DFT results

formula  symmetry  functional  remark  result
Au3CuSn4  P2/m, No. 10  PET-OMat-S (machine-learned potential)  -  unit-cell volume (8 atoms) 182.3 Å³
La4N2Se3  C2/m, No. 12  r2SCAN+rVV10  -  unit cell volume 457.6 Å³; number of formula units Z 2
Sc2GaN3  P-3m1, No. 164  GGA-PBEsol  -  unit cell volume 63.57 Å³; number of atoms in the cell 6
MgZn2Se3  P3m1  BEEF-vdW  -  volume of the unit cell (Z = 1) 150.6 Å³
FeNi2  I4/mmm, No. 139  GGA-PBEsol  -  volume of the conventional unit cell (6 atoms) 63.78 Å³
Pt2In3  C2/m, No. 12  GGA-PBEsol  -  volume of the conventional unit cell 198.2 Å³; number of formula units Z 2
FrCdI3  Pm-3m, No. 221  HSE  -  unit cell volume (5 atoms) 216.7 Å³; volume per atom 43.34 Å³
NbPt2Co  P4/mmm  HSE  -  unit cell volume (4 atoms) 56.87 Å³
PbMn2O3  C2/c, No. 15  r2SCAN+U  -  conventional cell volume 832.8 Å³; number of formula units Z 8; volume per atom 17.35 Å³
MgCdSe2  P-4m2, No. 115  r²SCAN  -  cell volume 220.1 Å³; number of formula units Z 2
Ba3PdO4  I4/mmm, No. 139  r²SCAN  -  conventional cell volume (16 atoms) 290.2 Å³; volume per atom 18.14 Å³
Cd4MgIn3  R-3m, No. 166  GGA-PBEsol  -  volume of the unit cell (hexagonal axes) 556.4 Å³; number of atoms in the cell 24; volume per atom 23.18 Å³
PdAu5Ga2Bi2  P3m1, No. 156  GGA-PBEsol  doubtful  unit cell volume 209.3 Å³; number of atoms in the cell 10
LiMn3Fe3P4  P-6m2, No. 187  r²SCAN  -  cell volume 131.2 Å³; number of formula units Z 1
YScSe2  R3m  r²SCAN  -  unit cell volume (hexagonal axes) 267.5 Å³; number of formula units Z 3
CuAlSiO4  I-4, No. 82  HSEsol  -  volume of the conventional unit cell 165.3 Å³; number of atoms in the cell 14